Simulation summary

Formula & Method & Unit-cell volume (4 atoms) [Å³] \\
\hline
fcc Ti & DFT (PBE) & 69.27 \\